| Formula | Symmetry | Method | Remark | Total magnetic moment per formula unit [μB] |
|---|---|---|---|---|
| Ba<sub>7</sub>Ga<sub>2</sub>Bi | Cmc2<sub>1</sub>, No. 36 | r²SCAN+rVV10 | the magnetic order is undecided | 0.00 |
| Mn3N | P6322 | r²SCAN | not the ground state | 9.22 |
| Fe<sub>2</sub>Pd<sub>7</sub> | P-31m, No. 162 | r²SCAN | - | 8.98 |
| BaSb<sub>2</sub>Fe<sub>2</sub>O<sub>7</sub> | R32, No. 155 | r²SCAN | - | 0.00 |
| NaHg2InTe4 | I-42m | r²SCAN+rVV10 | - | 0.00 |
| IrP<sub>3</sub>O<sub>9</sub> | P-1, No. 2 | r²SCAN+rVV10 | - | 0.00 |
| Li<sub>5</sub>SiP<sub>3</sub> | Imm2, No. 44 | LAK | - | 0.00 |
| V<sub>2</sub>Ni<sub>9</sub>Pt | P4/mmm, No. 123 | r²SCAN | - | 0.00 |
| La<sub>2</sub>Ge<sub>5</sub>Si | Amm2, No. 38 | r²SCAN+rVV10 | - | 0.00 |
| MgAlSiP<sub>3</sub> | Cc, No. 9 | r²SCAN | - | 0.00 |
| La3FeC3 | Cmcm | HSE12s | other calculations of this phase find no net moment | 2.01 |
| VMoF<sub>6</sub> | P4/mmm, No. 123 | PBEsol | doubtful: two programs disagree under PBEsol; other calculations of this phase find no net moment | 5.00 |
| BeGd3CrS7 | P63 | PBE+U | - | 0.00 |
| FeSn2 | Fmmm | r²SCAN | - | 0.00 |
| Li<sub>6</sub>BiTe<sub>2</sub> | P-3m1, No. 164 | r²SCAN+D4 | - | 0.23 |
| RhTe<sub>2</sub> | Pnnm, No. 58 | r²SCAN+rVV10 | - | 0.00 |
| K<sub>2</sub>Ba<sub>2</sub>Mg<sub>7</sub>Ga<sub>4</sub>F<sub>24</sub> | Fd-3m, No. 227 | r²SCAN | - | 0.00 |
| NaLiFeO<sub>2</sub> | Cmc2<sub>1</sub>, No. 36 | r²SCAN | another spin order may be lower | 4.0 |
| Sr3FeSbO7 | I4mm | r²SCAN+U | - | 0.00 |
| LaOsPtSi2 | I-4m2 | r²SCAN+rVV10 | - | 0.00 |
| TiMnCoPt | Pmmm, No. 47 | r²SCAN | doubtful: it relaxed to a cell whose proportions differ from the given one's by over 8% | 4.11 |
| Bi<sub>2</sub>FeAlO<sub>6</sub> | Fm-3m, No. 225 | PBEsol | doubtful; another spin order may be lower | 1.01 |
| Ni<sub>2</sub>TiSiO<sub>6</sub> | P-1, No. 2 | r²SCAN+U | - | 0.00 |
| GaTeI | P2<sub>1</sub>/c, No. 14 | r²SCAN+D4 | - | 0.00 |
| HfZrIr<sub>2</sub>Co<sub>2</sub>In<sub>2</sub> | P-4m2, No. 115 | r²SCAN | another spin order may be lower | 2.08 |
| Mn2Co8Ir10B | P-6m2 | r²SCAN | - | 0.00 |
| MnGaGe | P4/nmm, No. 129 | r²SCAN | - | 0.00 |
| HfV | R-3m, No. 166 | r²SCAN | - | 0.17 |
| Mg<sub>2</sub>PdIn<sub>2</sub> | P4mm, No. 99 | r²SCAN | - | 0.00 |
| K2PdBr6 | Fm-3m | r²SCAN | - | 0.00 |
| BaAg<sub>2</sub>MnO<sub>6</sub> | P-1, No. 2 | r²SCAN+U | the magnetic order is undecided | 3.0 |
| Ru2Co | P-6m2 | BLYP | another spin order may be lower | 1.08 |